{"formula": "HfNb₂Mo", "sg": "Immm", "xc": "PET-MAD-S 1.6 (machine-learned potential)", "remark": "without LO-TO splitting", "highest-frequency Γ mode without LO–TO splitting [cm⁻¹]": 201}
{"formula": "Ta₆Au₂C₃", "sg": "R-3m", "xc": "DFT-r2SCAN", "mass per unit volume [g/cm^3]": 15.78, "decomposition energy (negative if stable) [meV per atom]": 27, "cohesive energy of the solid [eV per atom]": 7.54, "density of states at the Fermi energy [per eV per atom]": 0.42}
{"formula": "BaRh2Zn", "sg": "R-3m", "case": "Ag substituting for Rh, 6.25% Ag", "xc": "DFT-HSE06", "density of electronic states g(E) within roughly 0.4 eV on either side of the Fermi level [states/eV per atom]": 0.311}
{"formula": "OsSe₂", "sg": "C2/m", "xc": "r2SCAN+rVV10", "hole density-of-states effective mass [m_0]": 2.1, "N_V (300 K) [cm⁻³]": 7.8e+19, "E(VB) − E(VB−1) [eV]": 0.29}
{"formula": "Y₂Zn₂Al", "sg": "Immm", "xc": "DFT-r2SCAN", "resistivity × MFP, worst axis [×10⁻¹⁶ Ω m²]": 26.4}
{"formula": "MnFePtAl3", "sg": "I4/mmm", "xc": "DFT-PBEsol", "density of electronic states g(E) within roughly 0.4 eV on either side of the Fermi level [states/eV per atom]": 0.712, "spin polarisation in the vicinity of the Fermi level [%]": -54.76, "maximum site-projected spin moment [μ_B]": 1.461, "formation energy referenced to the P4/mmm phases of Fe₂PtAl₃ and Mn₂PtAl₃ [meV per atom]": 10.75}
{"formula": "Ba₃Yb₂O₅Te", "sg": "P4/mmm", "xc": "DFT-r2SCAN", "enthalpy of formation [eV per atom]": -3.00}
{"formula": "alpha-Ca(BH4)2", "sg": "Fddd", "case": "holes", "xc": "HSE06 + spin-orbit coupling", "Seebeck coefficient S at T = 300 K and doping concentration 1e+18 cm⁻³ [μV K⁻¹]": 598, "Seebeck coefficient S at T = 300 K and doping concentration 1e+19 cm⁻³ [μV K⁻¹]": 402, "Seebeck coefficient S at T = 300 K and doping concentration 1e+20 cm⁻³ [μV K⁻¹]": 226, "Seebeck coefficient S at T = 300 K and doping concentration 1e+21 cm⁻³ [μV K⁻¹]": 90}
{"formula": "Sr₂ScRuO₆", "sg": "Fm-3m", "xc": "r2SCAN shifted to the HSE06 gap", "long-wavelength index of refraction": 2.32, "clamped-ion dielectric permittivity ε(∞)": 5.36, "refractive index at a wavelength of 589 nm": 2.52, "optical absorption edge at 1 μm⁻¹ (direct transitions only) [eV]": 2.85, "calculated onset energy in excess of the band gap E_g [eV]": 0.95, "optical absorption edge at 10 μm⁻¹ (direct transitions only) [eV]": 2.95}
{"formula": "Ti₂FeGa₃", "sg": "P6₃/mmc", "xc": "DFT-r2SCAN", "magnetic moment per atom [μ_B/atom]": 0.00}
{"formula": "Ta₂RuPtSn₂", "sg": "I-42d", "case": "600 K", "xc": "DFT-r2SCAN", "Λ_median of heat-carrying phonons [nm]": 41, "median v_g of heat-carrying phonons [km s⁻¹]": 2.4, "median phonon lifetime (heat-carrying modes) [ps]": 14}
{"formula": "Pb₂Zn₃STe₄", "sg": "R3m", "xc": "DFT-HSE06", "average volume per atom [Å³/atom]": 32.9}
{"formula": "RbAgOsCl₆", "sg": "P1", "xc": "r2SCAN+rVV10", "rubidium 4p occupation number per atom": 6.0, "occupied Rb 4p band center relative to the valence band maximum [eV]": -10.38, "silver 4d occupation number per atom": 9.9, "occupied Ag 4d band center relative to the valence band maximum [eV]": -2.54, "osmium 5d occupation number per atom": 6.1, "occupied Os 5d band center relative to the valence band maximum [eV]": -3.62}
{"formula": "NaNi₂SnTe₂", "sg": "P-6m2", "xc": "DFT-r2SCAN", "average volume per atom [Å³/atom]": 21.9}
{"formula": "perovskite YTiO₃", "sg": "Pnma", "xc": "r2SCAN+U", "principal EFG component V_zz at the Y site [×10²¹ V/m²]": -7.34, "η_Q(Y)": 0.50, "principal EFG component V_zz at the Ti site [×10²¹ V/m²]": 6.86, "η_Q(Ti)": 0.66, "Ti quadrupolar coupling constant C_Q (absolute value) [MHz]": 41.0, "highest Ti NQR frequency [MHz]": 8.38}
{"formula": "Cr₃Rh₅", "sg": "Cmmm", "xc": "DFT-r2SCAN", "nearest-neighbour Cr–Rh distance [Å]": 2.65}